Simulation summary

- hexagonal-diamond germanium [P63/mmc]: r2SCAN + spin-orbit coupling (remark: The undoped crystal's own electrons and holes change the coefficient by 10 μV/K or more up to 10¹⁹ per cm³ at 300 K, up to 10¹⁹ at 600 K and up to 10²⁰ at 900 K, and the second set's often at heavier doping and lower temperature too. Those values, of which some even have their sign reversed, hang on the gap, and on giving electrons and holes the same relaxation time. r2SCAN can close a real gap. HSE06 gives these bands a gap of 0.29 eV) intrinsic charge-carrier density (ni, 300 K) 1.5e+18 cm⁻³, intrinsic charge-carrier density (ni, 600 K) 6.3e+18 cm⁻³, intrinsic charge-carrier density (ni, 900 K) 1.7e+19 cm⁻³
- GaAl3P4 [P-43m]: r2SCAN + spin-orbit coupling intrinsic charge-carrier density (ni, 900 K) 1e+15 cm⁻³
- Be2GeSiAs4 [I-4]: r2SCAN + spin-orbit coupling (remark: The undoped crystal's own electrons and holes change the coefficient by 10 μV/K or more up to 10¹⁸ per cm³ at 900 K, and the second set's often at heavier doping and lower temperature too. Those values hang on the gap, and on giving electrons and holes the same relaxation time. r2SCAN usually makes a gap too narrow. HSE06 gives these bands a gap of 1.15 eV) intrinsic charge-carrier density (ni, 600 K) 1.2e+16 cm⁻³, intrinsic charge-carrier density (ni, 900 K) 3.3e+17 cm⁻³
- Sr5P3F [P63/mcm]: r2SCAN + spin-orbit coupling intrinsic charge-carrier density (ni, 900 K) 4.3e+16 cm⁻³
- α-arsenic(III) telluride [C2/m]: r2SCAN + spin-orbit coupling (remark: The undoped crystal's own electrons and holes change the coefficient by 10 μV/K or more up to 10¹⁹ per cm³ at 600 K and up to 10²⁰ at 900 K, and the second set's often at heavier doping and lower temperature too. Those values, of which some even have their sign reversed, hang on the gap, and on giving electrons and holes the same relaxation time. r2SCAN usually makes a gap too narrow. HSE06 gives these bands a gap of 0.58 eV) intrinsic charge-carrier density (ni, 300 K) 3.5e+15 cm⁻³, intrinsic charge-carrier density (ni, 600 K) 9.5e+17 cm⁻³, intrinsic charge-carrier density (ni, 900 K) 9.6e+18 cm⁻³
- wurtzite-stannite Cu2HgGeS4 [Pmn21]: HSE06 + spin-orbit coupling intrinsic charge-carrier density (ni, 900 K) 2.5e+16 cm⁻³
- Cu2HgSnTeS3 [Cm]: r2SCAN + spin-orbit coupling (remark: The undoped crystal's own electrons and holes change the coefficient by 10 μV/K or more up to 10¹⁹ per cm³ at 300 K, up to 10²⁰ at 600 K and up to 10²⁰ at 900 K, and the second set's often at heavier doping and lower temperature too. Those values, of which some even have their sign reversed, hang on the gap, and on giving electrons and holes the same relaxation time. r2SCAN usually makes a gap too narrow. HSE06 gives these bands a gap of 0.51 eV) intrinsic charge-carrier density (ni, 300 K) 2.3e+18 cm⁻³, intrinsic charge-carrier density (ni, 600 K) 1.1e+19 cm⁻³, intrinsic charge-carrier density (ni, 900 K) 3.3e+19 cm⁻³
- K4CdAs2 [R-3m]: HSE06 + spin-orbit coupling intrinsic charge-carrier density (ni, 900 K) 5.5e+16 cm⁻³